DFT results

AgMnOSe in P4/nmm, #129; DFT (r2SCAN); Ag 4d contribution to N(E_F) in states per eV per Ag atom: 0.13; Mn 3d contribution to N(E_F) in states per eV per Mn atom: 0.21; O 2p contribution to N(E_F) in states per eV per O atom: 0.13; Se 4p contribution to N(E_F) in states per eV per Se atom: 0.56
Y8Sn3Te4Se in R-3m; r2SCAN+rVV10; Y 4d contribution to N(E_F) in states per eV per Y atom: 0.41; Sn 5s contribution to N(E_F) in states per eV per Sn atom: 0.002; Sn 5p contribution to N(E_F) in states per eV per Sn atom: 0.10; Te 5s contribution to N(E_F) in states per eV per Te atom: 0.002; Te 5p contribution to N(E_F) in states per eV per Te atom: 0.055; Se 4p contribution to N(E_F) in states per eV per Se atom: 0.040